DFT results

Calculations on NdNiSi (space group I41md) with r2SCAN (remark: 4f moments left out) yield a net moment per formula unit of 0.00 μB.
With HSE06+D3, we obtain for Hg3BeTe4 (space group P-43m) a total magnetic moment per formula unit of 0.00 μB.
Calculations on Ti2MnFe (space group Fm-3m) with LDA yield a net moment per formula unit of 0.20 μB.
Calculations on Ba2Fe2O5 (space group I4/mmm) with r2SCAN+rVV10 yield a total magnetic moment per formula unit of 10.00 μB.
Calculations on Fe2GaSi (space group Fm-3m) with r2SCAN (remark: the magnetic order is undecided) yield a total spin moment of 0.00 μB/formula unit.
Calculations on beta-triniobium octabromide with LAK (remark: in its own antiferromagnetic order) yield a M_tot per f.u. of 0.00 μ_B.
With r2SCAN+rVV10, we obtain for K2BeSe2 (space group Ibam) a total spin moment per formula unit of 0.00 μB.
With r2SCAN+U, we obtain for TlHg2MoF6 (space group Immm) a total spin moment of 1.0 μB/formula unit.
With r2SCAN, we obtain for ScAu2 (space group Imma) a M_tot per f.u. of 0.00 μ_B.
Calculations on SiS2-type beryllium chloride with HSE06+D3 yield a total spin moment of 0.00 μB/formula unit.
With PBEsol, we obtain for cobalt monogermanide (CoGe) (space group Pm-3m) a net magnetisation of 0.69 μB per formula unit.
Calculations on Nd15Al16O48 (space group R32) with r2SCAN (remark: 4f moments left out; the magnetic order is undecided) yield a magnetic moment of 2.98 μB per formula unit.
Calculations on Ge2WO5 (space group C2) with r2SCAN yield a magnetic moment per formula unit of 0.00 μB.
Calculations on Mg4CdSe5 (space group I-4) with r2SCAN+rVV10 yield a total magnetic moment of 0.00 μB per formula unit.
With r2SCAN, we obtain for YMgPd (space group P-62m) a total spin moment of 0.00 μB per formula unit.
Calculations on K4CaTi4Te9 (space group P3m1) with r2SCAN yield a magnetic moment of 2.22 μB/formula unit.